Calculations on Y2SnBi in #63 with r2SCAN+rVV10 yield a Fermi-level DOS including spin-orbit effects of 0.33 per eV per atom.
With r2SCAN+rVV10, we obtain for K3Ce3PuS8 in #166 a Fermi-level DOS including spin-orbit effects of 0.88 per eV per atom.
With r2SCAN+rVV10, we obtain for Tl4Br3F2 in #12 a Fermi-level DOS including spin-orbit effects of 0.43 per eV per atom.
With r2SCAN+rVV10, we obtain for BaY4Te6 in #63 a Fermi-level DOS including spin-orbit effects of 0.36 per eV per atom.
Calculations on Co2Fe3Sn(PO4)6 in #1 with r2SCAN+U yield a Fermi-level DOS including spin-orbit effects of 0.23 per eV per atom.
Calculations on Y5Sn2Si2 in Cmce with r²SCAN yield a Fermi-level DOS including spin-orbit effects of 0.38 per eV per atom.
With r²SCAN, we obtain for Cu2Au8Sn in #12 a Fermi-level DOS including spin-orbit effects of 0.27 per eV per atom.
Calculations on Ca2Cu5Au12 in #166 with r²SCAN yield a Fermi-level DOS including spin-orbit effects of 0.30 per eV per atom.
Calculations on Ag6Au5In in #71 with r²SCAN yield a Fermi-level DOS including spin-orbit effects of 0.27 per eV per atom.
Calculations on Mg5PdAu6 in Immm with r²SCAN yield a Fermi-level DOS including spin-orbit effects of 0.30 per eV per atom.
Calculations on Cu2Sn in #129 with r²SCAN yield a Fermi-level DOS including spin-orbit effects of 0.32 per eV per atom.
With r²SCAN, we obtain for Sc2Pd4GaSn in #166 a Fermi-level DOS including spin-orbit effects of 0.46 per eV per atom.
Calculations on Ni5AuGa4 in P4/mmm with r²SCAN yield a Fermi-level DOS including spin-orbit effects of 0.46 per eV per atom.
With r²SCAN, we obtain for VPd3Pt4 in #139 a Fermi-level DOS including spin-orbit effects of 1.19 per eV per atom.
With r²SCAN, we obtain for Nb3AsTe3 in #176 a Fermi-level DOS including spin-orbit effects of 0.35 per eV per atom.
Calculations on U2Rh2In in #127 with r²SCAN yield a Fermi-level DOS including spin-orbit effects of 1.09 per eV per atom.
Calculations on Ti4ZnSbN2 in #187 with r²SCAN yield a Fermi-level DOS including spin-orbit effects of 0.67 per eV per atom.
With r²SCAN, we obtain for Ag14AuAs in #38 a Fermi-level DOS including spin-orbit effects of 0.29 per eV per atom.
Calculations on Pd12In3Sn in P4/mmm with r²SCAN yield a Fermi-level DOS including spin-orbit effects of 0.68 per eV per atom.
Calculations on LuPu2O6 in #71 with r²SCAN yield a Fermi-level DOS including spin-orbit effects of 0.20 per eV per atom.
With r²SCAN, we obtain for Hf2TaN4 in #227 a Fermi-level DOS including spin-orbit effects of 0.40 per eV per atom and a cohesive energy per atom with spin-orbit coupling (SOC) of 7.11 eV per atom.
With r²SCAN, we obtain for Ba2RhPt3Ga4 in #115 a Fermi-level DOS including spin-orbit effects of 0.38 per eV per atom.
Calculations on Cs3HgBr6 in Cmc21 with r2SCAN+rVV10 yield a Fermi-level DOS including spin-orbit effects of 0.04 per eV per atom.
Calculations on Ir4Au2B3 in #38 with r²SCAN yield a Fermi-level DOS including spin-orbit effects of 0.33 per eV per atom.
With r²SCAN, we obtain for Y3MgIr2 in P4/mmm a Fermi-level DOS including spin-orbit effects of 0.50 per eV per atom and a cohesive energy per atom with spin-orbit coupling (SOC) of 5.08 eV per atom.
With r²SCAN, we obtain for Sr4Au3In in #25 a Fermi-level DOS including spin-orbit effects of 0.63 per eV per atom.
Calculations on ZrPd5Sb in #123 with r²SCAN yield a Fermi-level DOS including spin-orbit effects of 0.29 per eV per atom.
Calculations on TiV2W in #123 with r²SCAN yield a Fermi-level DOS including spin-orbit effects of 0.87 per eV per atom and a cohesive energy per atom with spin-orbit coupling (SOC) of 5.38 eV per atom.
With r²SCAN, we obtain for PdPtAl3 in P3m1 a Fermi-level DOS including spin-orbit effects of 0.17 per eV per atom.
Calculations on NiRh2Ir in C2/m with r²SCAN yield a Fermi-level DOS including spin-orbit effects of 1.00 per eV per atom and a cohesive energy per atom with spin-orbit coupling (SOC) of 5.36 eV per atom.
Calculations on Ni7PtAs2 in #139 with r²SCAN yield a Fermi-level DOS including spin-orbit effects of 0.85 per eV per atom.
Calculations on TaPd2Au in Pmmm with r²SCAN yield a Fermi-level DOS including spin-orbit effects of 0.54 per eV per atom.